Calculated properties

| Compound | Space group | Method | Remark | Result |
|---|---|---|---|---|
| MgPd12Ga3 | P4/mmm, No. 123 | DFT-r2SCAN | - | mean ε2 over 800–2500 nm (interband only, no Drude term) 38 |
| CaNi2AlAs | I-4m2, No. 119 | MACE-MPA-0 (machine-learned potential) | without LO-TO splitting | highest optical phonon frequency at Γ 264 cm^-1 |
| tetragonal YSi2(103)/InS(010) interface | - | r²SCAN+rVV10 | - | shortest nearest-neighbor distance across the interface 2.20 Å; interface dipole -1.51 eV |
| RaCa6O(PO4)4 | R-3m, No. 166 | DFT-r2SCAN | - | calculated E_g 4.98 eV |